According to DFT (r2SCAN), cubic Sc3 Sn1 (Pm-3m) has an orbital-resolved DOS at EF for Sc 3d (eV⁻¹ per Sc atom) of 0.70, an orbital-resolved DOS at EF for Sn 5s (eV⁻¹ per Sn atom) of 0.004 and an orbital-resolved DOS at EF for Sn 5p (eV⁻¹ per Sn atom) of 0.16.